Computed values

At the r2SCAN level, Pd4EuNa [F-43m, cubic] shows a Vzz at the Na nucleus of 0.00 ×10²¹ V/m², a Vzz at the Eu nucleus of 0.00 ×10²¹ V/m², a Vzz at the Pd nucleus of -9.15 ×10²¹ V/m², an asymmetry parameter of the electric field gradient at Pd of 0.00, a modulus of the palladium nuclear quadrupole coupling e²Qq/h of 146 MHz and a highest-frequency Pd NQR line of 43.8 MHz.
According to PBEsol+DMFT at 600 K with a fixed double counting, Ga3CuNi4 [P4/mmm, tetragonal] has a magnetic-ion character at the poorer band edge in DMFT, set to 0 if gapless or if a wide band determines the gap of 0.00 %.
At the r2SCAN+rVV10 level, Lu2Te5O13 [P-1] shows a bulk modulus divided by modulus of rigidity of 1.48, a longitudinal sound velocity of 3.79 km s⁻¹, a shear sound velocity of 2.26 km s⁻¹, a Debye sound velocity vD of 2.50 km s⁻¹, a Debye temperature (ΘD) of 305 K and a κ_min of 0.77 W/m·K.
According to r2SCAN+U, CaNiGe2O6 [C2/c] has a net magnetization of 0.0 μB per atom.
At the r2SCAN + spin-orbit coupling level, Sb2SiTe4 [R-3m, rhombohedral] shows a r²SCAN bandgap including SOC of 0.00 eV.
According to r2SCAN+U+rVV10, ordered Rb0.5Li0.5CoBr4 [P-1, triclinic] has a conduction-band effective mass of 16.00 m_0.
According to r2SCAN, PdRhAs [P4/nmm, tetragonal] has a formation energy from the elements of -0.5 eV atom⁻¹.
According to r2SCAN, Si4C3Ge [P-43m] (+3% biaxial strain in the (001) plane) (remark: doubtful: the k-mesh, or the interpolation on it, may be too coarse) has a near-Fermi-level density of states (DOS, window half-width ≈ 0.2 eV) of 0.104 states/eV per atom.
At the HSE06 level, YLuCs2Si2S8 [C2, monoclinic] shows a calculated minimum direct band gap of 3.59 eV.
According to HSE06, the neutral titanium self-interstitial (Ti(i)) in Ag3Ti3S8 [R-3m, rhombohedral] (28-atom cell) (remark: doubtful: the cells may differ in a second way, such as a distortion that only some of them made, so their differences needn't come from the stated change) has a near-Fermi-level density of states (DOS, window half-width ≈ 0.4 eV) of 0.278 states/eV per atom.
According to r2SCAN, HfAuN [Pmmn, orthorhombic] has a Drude plasma energy ħΩ_p of 4.12 eV, a root-mean-square Fermi velocity of 8.46 ×10⁵ m/s, a figure of merit ρ0λ of 27.2 ×10⁻¹⁶ Ω m², a minimum plasma frequency of 2.14 eV, a Drude plasma energy (maximum over directions) of 4.91 eV and a resistivity scaling figure of merit ρλ for the best axis of 19.1 ×10⁻¹⁶ Ω m².
According to PBEsol, Ga2Zn2Ca2Ba [R-3m, rhombohedral] has a formation energy from the elements of -0.4 eV atom⁻¹.
According to r2SCAN, Ga3O7As [R3m, rhombohedral] has an upper limit of the phonon spectrum of 1007 cm-1, a zone-center wavenumber νLO of the highest longitudinal mode of 1007 cm-1, a phonon band centre of 405 cm-1, a first-moment Debye temperature of 776 K, a maximum phonon gap width Δω_max of 103 cm-1 and a zero-point energy (ZPE) of 75.3 meV/atom.
At the r2SCAN level, AlW2Ge3 [P4mm, tetragonal] shows a 11 component of the elastic stiffness tensor in Voigt notation of 300 GPa, a 12 component of the elastic stiffness tensor in Voigt notation of 157 GPa, a 13 component of the elastic stiffness tensor in Voigt notation of 101 GPa, a 33 component of the elastic stiffness tensor in Voigt notation of 393 GPa, a 44 component of the elastic stiffness tensor in Voigt notation of 177 GPa and a 66 component of the elastic stiffness tensor in Voigt notation of 191 GPa.
According to r2SCAN+rVV10 with HSE06 band edges, the trigonal GeO2(10-11)/Li2Se(110) interface has a valence band offset (GeO2 relative to Li2Se) of -3.15 eV and a conduction band offset (GeO2 relative to Li2Se) of -1.39 eV.
According to r2SCAN, Au5Ba [R32, rhombohedral] has a real dielectric function ε1(633 nm) of -7.5 and an absorptive part ε2 of the complex permittivity for 633 nm light of 11.